Simulation summary

| crystal | space group | method | remark | result |
|---|---|---|---|---|
| IrCuSi2 | C2/c | GGA-PBEsol | - | conventional cell volume (Z = 16) 899.2 Å³ |
| HfZrCu2Ga2 | P-6m2 | r²SCAN | - | unit-cell volume 97.74 Å³; number of formula units Z 1 |
| 1T-TaS₂ | - | LDA | - | unit cell volume (3 atoms) 53.28 Å³ |
| YNi2Ga | P63/mmc | OFR2 | - | volume of the conventional unit cell (8 atoms) 127.3 Å³ |
| cadmium telluride (CdTe) | #194 | r²SCAN | - | volume of the conventional unit cell 114.3 Å³; number of atoms in the cell 4 |
| La-In compound LaIn₂ | #74 | r²SCAN | - | cell volume V 341.4 Å³; number of atoms in the cell 12; volume per atom 28.45 Å³ |
| iron silicide (FeSi) | #12 | r²SCAN | - | unit-cell volume (Z = 8) 195.8 Å³; volume per atom 12.24 Å³ |
| α-quartz SiO2 | P3221 | GGA-PBEsol | - | volume of the unit cell (Z = 3) 115.5 Å³; volume per atom 12.83 Å³ |
| Cu-Co-Pt-Ni compound Cu₃CoPtNi | #99 | EAM (force field) | doubtful: it relaxed to a cell whose proportions differ from the given one's by over 8% | conventional cell volume 70.92 Å³; number of atoms in the cell 6 |
| antifluorite Li₂Te | - | MS2 | - | unit cell volume (Z = 4) 271.8 Å³ |
| C₇H₃F₂P | #11 | PET-MAD-S 1.6+D3(BJ) (machine-learned potential) | - | volume of the conventional unit cell 341.4 Å³; number of formula units Z 2 |
| Al₆N₃PAs₂ | #157 | PET-OMAD-S (machine-learned potential) | - | cell volume V 187.3 Å³; number of formula units Z 1; volume per atom 15.61 Å³ |
| Li2PNO2 | Cmc21 | SevenNet-0 (machine-learned potential) | - | volume of the conventional unit cell (Z = 4) 237.0 Å³ |
| Li₂CaSiS₄ | #121 | HSE | - | cell volume (Z = 2) 309.0 Å³ |
| RbTaVO₅F | #9 | r²SCAN | - | unit cell volume 554.0 Å³; number of atoms in the cell 36 |
| Sn2ZnSeTe2 | P3m1 | GGA-PBE | - | conventional cell volume 184.5 Å³; number of formula units Z 1 |